DFT results

Formula, Symmetry, Method, Result
SnSe, I4/mmm, r2SCAN+rVV10, unit-cell volume 228.1 Å³; number of atoms in the cell 8
Rb2Na2Pb4SbAs3, Cm, SevenNet-l3i5 (machine-learned potential), unit-cell volume 839.3 Å³; number of formula units Z 2; volume per atom 34.97 Å³
Rb₂PtGe₂, P3̄m1, GGA-PBEsol, unit-cell volume 205.1 Å³; number of formula units Z 1; volume per atom 41.01 Å³
Sb, Pm-3m, PET-MAD-S 1.6 (machine-learned potential), unit-cell volume (1 atom) 29.29 Å³
V₂CGe, R3̄m, r2SCAN+SOC, "unit-cell volume (hexagonal axes, Z = 3) 144.1 Å³; volume per atom 12.01 Å³"
TaNb₂N₃, P6̄2m, GGA-PBE, unit-cell volume 128.7 Å³; number of formula units Z 2; volume per atom 10.72 Å³
TaPt₅, Cmmm, EAM (force field), unit-cell volume 186.6 Å³; number of formula units Z 2; volume per atom 15.55 Å³
Ga3In2As4Sb, R3m, r2SCAN+D3(BJ), unit-cell volume (hexagonal axes) 776.6 Å³; number of atoms in the cell 30
Sc₅CuS₈, F4̄3m, PET-OMAD-S+D3(BJ) (machine-learned potential), unit-cell volume 1109 Å³; number of formula units Z 4; volume per atom 19.80 Å³
MgLa₂Al, Fm3̄m, AM05, unit-cell volume (16 atoms) 450.6 Å³
CaMg₃GeN₄, I4₁/a, r²SCAN, unit-cell volume 1826 Å³; number of atoms in the cell 144; volume per atom 12.68 Å³
AlB2-type TaB2, P6/mmm, revPBE, unit-cell volume (Z = 1) 27.96 Å³
BaPb₂P₂O₈, R3m, DFT-LDA, "unit-cell volume (hexagonal axes, 39 atoms) 518.0 Å³"
MgO, R3̄m, r²SCAN, unit-cell volume (hexagonal axes) 449.8 Å³; number of atoms in the cell 48; volume per atom 9.370 Å³
Ti₂S₂SeTe, P3m1, rVV10, unit-cell volume 133.3 Å³; number of formula units Z 1
KZn₄P₃, Cmcm, r²SCAN, unit-cell volume 608.6 Å³; number of formula units Z 4; volume per atom 19.02 Å³
Y₃Rh₂Ge, Pnma, r²SCAN, unit-cell volume 532.6 Å³; number of formula units Z 4; volume per atom 22.19 Å³
Mg₃B₂N₄, P4₂/nnm, r²SCAN, unit-cell volume (18 atoms) 265.9 Å³; volume per atom 14.77 Å³
Nb₆V, C2/m, GFN1-xTB (tight binding), unit-cell volume (Z = 2) 241.1 Å³
cubic SrTiO₃, Pm3̄m, PET-OMat-S (machine-learned potential), unit-cell volume (Z = 1) 61.29 Å³; volume per atom 12.26 Å³
Au₃IrOF₄, P1̄, r²SCAN, unit-cell volume 272.7 Å³; number of atoms in the cell 18
TiGaAl₂Sb₄, P4̄m2, PET-OMat-S (machine-learned potential), unit-cell volume 245.3 Å³; number of atoms in the cell 8
LaZn₄, I4/mmm, r2SCAN+rVV10, unit-cell volume 190.7 Å³; number of formula units Z 2; volume per atom 19.07 Å³
ScGa₂AlO₆, R3, SevenNet-l3i5 (machine-learned potential), "unit-cell volume (hexagonal axes, 30 atoms) 306.6 Å³"